{"formula": "tetragonal CrHf₁₀Sb₅", "sg": "I422, no. 97", "xc": "DFT-r2SCAN", "net moment [μB/atom]": 0.00}
{"formula": "rhombohedral Al₂GaN₅Sc₂", "sg": "R3m, no. 160", "xc": "GW (G0W0@r2SCAN)", "calculated smallest direct gap [eV]": 2.870}
{"formula": "orthorhombic AgCuLa₂Mg₄", "sg": "Amm2, no. 38", "xc": "DFT-r2SCAN", "mean Bader charge (La) [e]": 1.07, "mean Bader charge (Mg) [e]": 0.85, "mean Bader charge (Cu) [e]": -2.78, "mean Bader charge (Ag) [e]": -2.79}
{"formula": "tetragonal Al₄InPt₃Sr₂", "sg": "P-4m2, no. 115", "xc": "DFT-r2SCAN", "mean Bader charge (Sr) [e]": 1.39, "mean Bader charge (Pt) [e]": -2.77, "mean Bader charge (In) [e]": -0.66, "mean Bader charge (Al) [e]": 1.55}